At the r²SCAN level, Ca<sub>2</sub>Cu<sub>4</sub>Ga<sub>3</sub>Ni (space group P-4m2) shows a bulk modulus of 84 GPa.